formula  symmetry  system  method  remark  result
CaMg2Sb2  P-3m1  -  SG4  -  computed smallest direct gap 1.289 eV
La6Mg23As  Fm-3m  -  r2SCAN meta-GGA  -  wavelength (dip in reflectance) 420 nm; reflectance (dip in reflectance) 57 %
Ba2BiPt4Sn3  P-4m2  -  r2SCAN meta-GGA  -  absorption of a small sphere in water (400 to 700 nm) 27 μm²/μm³; absorption of a small sphere in water (700 to 1350 nm) 4.9 μm²/μm³
CuPd(110) bonded to PtCoO2(11−20)  -  -  r²SCAN+rVV10  -  work of separation 2.46 J/m²; work of adhesion (at most twice the metal's surface energy) 2.46 J/m²; contact angle 75 degrees; spacing 1.96 Å
SI2O6 (iodosyl sulfate)  C2/c  interstitial lithium (Li_i)  r²SCAN+rVV10 with HSE06 band edges  further charges may be stable  unpaired electrons (charge +1) 0.00; unpaired electrons (charge 0) 1
Br9HgMn2Rb3  P-3m1  -  r²SCAN+U+rVV10  -  computed band gap 1.32 eV
NiSeSn  Pca2_1  -  r2SCAN meta-GGA  -  shear modulus 56.9 GPa; Young's modulus 143 GPa; Poisson ratio 0.26; density 7.65 g/cm³; hydrostatic bulk modulus 99.2 GPa; universal anisotropy index 0.35
Cl2FTm  Immm  -  r²SCAN+rVV10  -  density 4.56 g/cm³; energy above competing phases 35 meV/atom